First-principles data

BaZn2O3 (space group Immm) was studied in self-consistent phonons (a learned potential corrected by r²SCAN, on DFT's structure as the potential relaxed it when warm), where its vibrational entropy at 600 K by SCPH in a potential corrected to r2SCAN equals 250.8 J/(mol K), its F_vib(600 K, SCPH, r2SCAN-corrected MLIP) equals -99.7 meV/atom, its equilibrium volume at 600 K (SCPH, r2SCAN-corrected MLIP) equals 13.63 Å³ per atom and its σ^A (600 K, SCPH, r²SCAN-corrected ML potential) equals 0.383.
Within self-consistent phonons (a learned potential corrected by r²SCAN, on DFT's structure as the potential relaxed it when warm), NaSrYH6 (space group P3) (temperature: 600) is found to have a vibrational entropy at 600 K by SCPH in a potential corrected to r2SCAN of 227.7 J/(mol K), a temperature above which the structure is dynamically stable by SCPH with a machine-learning potential corrected to r2SCAN of 0.0 K and an anharmonicity score at 600 K for classical nuclei from SCPH with an r²SCAN-corrected ML potential of 0.37.
Within self-consistent phonons (a learned potential corrected by r²SCAN+rVV10, on DFT's structure as the potential relaxed it when warm), tetragonal TlSe (space group I4/mcm) is found to have a vibrational entropy at 600 K by SCPH in a potential corrected to r2SCAN of 137.2 J/(mol K), a F_vib(600 K, SCPH, r2SCAN-corrected MLIP) of -271.2 meV/atom and an anharmonicity measure σ at 600 K from SCPH with an r2SCAN+rVV10-corrected potential of 0.407.